DFT results

1. Sr3P4 (Fdd2), Si on P's site, site 16b at 0.08 0.5 1.0, in the growth that favours it most: r2SCAN+rVV10 with HSE06 band edges formation energy (EF = Eg/2) 1.63 eV
2. HfPdAu6 (C2/m), ordered C2/m structure with 50% unlike-atom pairs: r²SCAN unit cell dimension a 9.111 Å, b 4.122 Å, unit-cell parameter c 8.429 Å, density 17.47 g/cm^3, mean NN distance 2.867 Å
3. Ba2ScMoO6 (I4/mmm): r2SCAN+U second-order elastic constant C11 287 GPa, second-order elastic constant C12 93.6 GPa, second-order elastic constant C13 90.0 GPa, second-order elastic constant C33 304 GPa, second-order elastic constant C44 75.1 GPa, second-order elastic constant C66 100 GPa
4. TlAl(SO4)2 (P-3m1): HSE computed electronic band gap 6.67 eV
5. hexagonal La2O3 (P-3m1), Fe on La's site: r2SCAN with HSE06 band edges (remark: further charges may be stable) number of singly occupied orbitals in the +3 charge state 2, number of singly occupied orbitals in the +2 charge state 3, number of singly occupied orbitals in the +1 charge state 4, number of singly occupied orbitals in the 0 charge state 5, number of singly occupied orbitals in the -1 charge state 4, number of singly occupied orbitals in the -2 charge state 3
6. TaW (Fd-3m), at 600 K: r²SCAN (remark: metallic, and in good metals electrons carry most of the heat; by r2SCAN, their part is 100 W/(m K) at 300 K; the lattice part leaves out scattering by electrons, so may be too high) phonon thermal conductivity 45 W m⁻¹ K⁻¹, lattice thermal conductivity κ_pure of isotopically pure material 47 W m⁻¹ K⁻¹, phonon thermal conductivity κph in grains of size 100 nm 27 W m⁻¹ K⁻¹, lattice component of thermal diffusivity 18 mm²/s, constant-volume heat capacity 2.44 MJ/(m³ K), heat-capacity-weighted anharmonic phonon linewidth as a percentage of frequency 0.23
7. LaRh (P6_3/mmc): r²SCAN unscreened free-electron (Drude) plasma energy 3.14 eV, energy of the lowest plasmon mode 10.46 eV, opaque-surface solar absorptance α_sol 50 %, luminous transmittance of a 10 nm thick film 24 %, energy width ΔE of the hyperbolic window 0.00 eV, mean interband ε″ (800–2500 nm) 22
8. Hf3TaSn2 (P-3m1): GGA-PBEsol second-order elastic constant C33 256.6 GPa, second-order elastic constant C44 34.10 GPa, Voigt-Reuss-Hill Poisson ratio ν_VRH 0.355, polycrystalline longitudinal sound velocity 3.867 km s⁻¹, aggregate shear-wave velocity VS 1.833 km s⁻¹, Debye temperature from elastic constants 225.7 K
9. CaHfBi2 (R-3m): r2SCAN+rVV10 K0 56 GPa
10. Rb3Ag2F6 (I4/mmm): r²SCAN density 4.63 g/cm^3, energy above the lowest-energy combination of other phases 13 meV/atom, cohesive energy 3.39 eV atom⁻¹, total DOS at the Fermi energy 0.15 per eV per atom
11. cubic Laves phase ScNi2: r²SCAN proportion of the positive part of the thermal expansion coefficient α at room temperature cancelled by phonons with Grüneisen parameter γ < 0, from the r2SCAN functional 0.00 %, mean linear thermal expansion coefficient at room temperature within the full quasi-harmonic approximation (r2SCAN) 11.6 ×10⁻⁶ K⁻¹
12. HfSiO4 (I41/amd), +1% uniaxial strain along [001]: HSE computed minimum direct band gap 7.632 eV, E_strain 1.348 meV/atom, uniaxial stress (tension positive) 3.972 GPa
13. Rb3CdBr5 (I4/mcm): r2SCAN+rVV10 E_hull 28 meV/atom, cohesive energy 2.92 eV atom⁻¹, density 4.05 g/cm^3
14. V3OF11 (P-1): HSE computed smallest direct band-gap energy Eg,dir 3.54 eV
15. Li2TeO3 (C2/c): r2SCAN+rVV10 E_hull 0.0 meV/atom, cohesive energy 4.18 eV atom⁻¹, density 3.99 g/cm^3, formation energy E_f calculated with spin–orbit coupling (SOC) -1.793 eV atom⁻¹
16. Ba8Sr2Ag (C2/m): r²SCAN (remark: metallic, and in good metals electrons carry most of the heat) B/G 1.68, longitudinal sound velocity 2.24 km s⁻¹, transverse sound velocity 1.29 km s⁻¹, average elastic wave velocity vm 1.43 km s⁻¹, characteristic Debye temperature Θ 108 K, κ_min 0.17 W m⁻¹ K⁻¹